Calculated properties

- orthorhombic Cr$_{2}$Ni$_{3}$Pt$_{3}$ (Pmmm): r²SCAN E_above_hull 79 meV atom⁻¹, atomization energy per atom 4.95 eV/atom, density of states at the Fermi level 1.13 per eV per atom, bare Sommerfeld coefficient 21.28 mJ/(mol K²), ρ 13.73 g/cm3, formation enthalpy with spin-orbit coupling -0.199 eV/atom
- Ni4AlGe3 (Cm): r²SCAN E_above_hull 51 meV atom⁻¹, atomization energy per atom 4.55 eV/atom, density of states at the Fermi level 0.46 per eV per atom, bare Sommerfeld coefficient 8.64 mJ/(mol K²), ρ 7.57 g/cm3
- monoclinic Y$_{3}$Ga$_{4}$Al$_{2}$ (C2/m): r²SCAN E_above_hull 18 meV atom⁻¹, atomization energy per atom 4.12 eV/atom, density of states at the Fermi level 0.36 per eV per atom, bare Sommerfeld coefficient 7.74 mJ/(mol K²), ρ 5.21 g/cm3
- monoclinic Ag$_{2}$IrO$_{5}$ (C2/c): r²SCAN E_above_hull 69 meV atom⁻¹, atomization energy per atom 3.77 eV/atom, density of states at the Fermi level 0.41 per eV per atom, bare Sommerfeld coefficient 7.68 mJ/(mol K²), ρ 8.35 g/cm3, formation enthalpy with spin-orbit coupling -0.397 eV/atom
- Ni2ZrGe (P63/mmc): r²SCAN E_above_hull 32 meV atom⁻¹, atomization energy per atom 5.36 eV/atom, density of states at the Fermi level 0.64 per eV per atom, bare Sommerfeld coefficient 6.08 mJ/(mol K²), ρ 8.20 g/cm3
- hexagonal Ti$_{6}$AlP$_{2}$ (P$\bar{6}$2m): r²SCAN E_above_hull 89 meV atom⁻¹, atomization energy per atom 5.08 eV/atom, density of states at the Fermi level 0.37 per eV per atom, bare Sommerfeld coefficient 7.83 mJ/(mol K²), ρ 4.48 g/cm3
- tetragonal SrGa$_{2}$Sn$_{2}$ (I4/mmm): r²SCAN E_above_hull 83 meV atom⁻¹, atomization energy per atom 3.14 eV/atom, density of states at the Fermi level 0.32 per eV per atom, bare Sommerfeld coefficient 3.80 mJ/(mol K²), ρ 5.95 g/cm3, formation enthalpy with spin-orbit coupling -0.338 eV/atom
- Sc3In3UTe8 (R-3m): r2SCAN+rVV10 E_above_hull 54 meV atom⁻¹, atomization energy per atom 4.08 eV/atom, density of states at the Fermi level 0.24 per eV per atom, bare Sommerfeld coefficient 8.5 mJ/(mol K²), ρ 6.03 g/cm3, formation enthalpy with spin-orbit coupling -0.964 eV/atom
- tetragonal PrScGe (I4/mmm): r²SCAN E_above_hull 0.0 meV atom⁻¹, density of states at the Fermi level 0.49 per eV per atom, bare Sommerfeld coefficient 3.42 mJ/(mol K²), ρ 5.66 g/cm3, total moment (4f moments not included) 1 μB per formula unit
- cubic Ba$_{6}$Sr$_{7}$Ca$_{16}$ (Fm$\bar{3}$m): r²SCAN E_above_hull 65 meV atom⁻¹, atomization energy per atom 1.95 eV/atom, density of states at the Fermi level 0.95 per eV per atom, bare Sommerfeld coefficient 65.0 mJ/(mol K²), ρ 2.20 g/cm3
- orthorhombic CuPtSnS$_{4}$ (Imma): r²SCAN E_above_hull 64 meV atom⁻¹, atomization energy per atom 3.95 eV/atom, density of states at the Fermi level 0.35 per eV per atom, bare Sommerfeld coefficient 5.74 mJ/(mol K²), ρ 6.25 g/cm3, formation enthalpy with spin-orbit coupling -0.419 eV/atom
- tetragonal ditungsten boride (W$_{2}$B) (I4/mcm): r²SCAN E_above_hull 0.0 meV atom⁻¹, atomization energy per atom 7.64 eV/atom, density of states at the Fermi level 0.54 per eV per atom, bare Sommerfeld coefficient 3.81 mJ/(mol K²), ρ 17.09 g/cm3, formation enthalpy with spin-orbit coupling -0.259 eV/atom [experiment: Sommerfeld coefficient 5.19 mJ/(mol K²), density 17.09 g/cm³ (tetragonal, theoretical (X-ray) density), formation enthalpy -65.3 kJ/mol (tetragonal C16 CuAl2-type, 298 K)]